DFT results

Formula & Symmetry & Case & Method & Remark & ω$_{max}$(Γ) [1/cm] \\
\hline
Nb-Sn compound NbSn$_{2}$ & I4/mcm & - & PBEsol & without LO-TO splitting & 240 \\
Cs$_{2}$FeCdC$_{6}$N$_{6}$ & Fm$\bar{3}$m & P = 2 GPa & PBEsol & without LO-TO splitting & 2208 \\
As$_{2}$Te$_{2}$S & R$\bar{3}$m & - & r2SCAN+rVV10 & without LO-TO splitting & 233 \\
TaTi3Mo4 & Pmmm & - & HSE12s & without LO-TO splitting & 263 \\